Calculated properties

At the r2SCAN level, KNaZn2P2 (space group No. 99) shows a volume of the unit cell of 126.8 Å³ and a number of formula units Z of 1.
According to PBEsol, YbPdAuIn (space group F-43m) has a volume of the unit cell of 309.9 Å³ and a number of atoms in the cell of 16.
According to r2SCAN, CuIn2Se4 (space group No. 82) has a unit cell volume (Z = 2) of 369.3 Å³.
At the r2SCAN level, La2Fe17 (space group No. 166) shows a cell volume (hexagonal axes, Z = 3) of 820.8 Å³ and a volume per atom of 14.40 Å³.
At the PBE level, sodium peroxide (NaO) (space group No. 189) (remark: doubtful: the cell isn't fully relaxed) shows a unit cell volume of 156.8 Å³ and a number of atoms in the cell of 12.
At the r2SCAN level, CaHSBr (space group No. 186) shows a cell volume V (8 atoms) of 203.7 Å³ and a volume per atom of 25.46 Å³.
At the r2SCAN level, ScPS (space group Cmcm) shows a cell volume V of 225.7 Å³ and a number of atoms in the cell of 12.
At the PBEsol level, NbIrZn (space group No. 63) shows a volume of the conventional unit cell (Z = 4) of 185.6 Å³ and a volume per atom of 15.47 Å³.
According to r2SCAN, Gd4HfN5 (space group No. 166) has a unit cell volume (hexagonal axes, Z = 3) of 433.2 Å³ and a volume per atom of 14.44 Å³.
According to r2SCAN+SOC, TaGa2Al3 (space group No. 115) has a volume of the unit cell of 100.5 Å³ and a number of formula units Z of 1.
At the SevenNet-0 (machine-learned potential) level, Si6CSn5 (space group No. 5) shows a unit cell volume of 565.7 Å³ and a number of atoms in the cell of 24.
At the LDA level, bismuth sulfide bromide (BiSBr) (space group No. 156) shows a volume of the unit cell of 83.71 Å³ and a number of atoms in the cell of 3.